Simulation summary

C₂LuNi (Amm2) by vdW-DF3-opt2 → conventional cell volume (8 atoms) 91.12 Å³